Calculated properties

r2SCAN meta-GGA predicts that the (10-11) rhombohedral Ta2GaC surface [#160] (outermost layer Ta, subsurface Ga) has a workfunction of 3.99 eV.